r2SCAN+U shifted to the HSE06 gap run on BaCr10O15 (Cmce) finished: computed onset above band gap = 0.07 eV, onset of direct absorption at 10 per μm = 1.10 eV, direct absorption at 589 nm = 7.2 per μm, efficiency of an ideal solar cell 0.5 μm thick by direct absorption = 27.2 %
r2SCAN+SOC run on C₈H₆BrN (No. 2) finished: valence spin splitting = 0.00 meV, valence spin splitting coefficient α = 0.00 eV Å, conduction spin splitting = 0.00 meV, conduction spin splitting coefficient α = 0.00 eV Å